First-principles data

compound, space group, functional, result
RbTcHCl6, P1, r2SCAN+rVV10, net moment 0.00 μB per atom
NiTh₅Se₄, I4/m, r2SCAN+rVV10, resistivity times mean free path along worst axis 34.5 ×10⁻¹⁶ Ω m²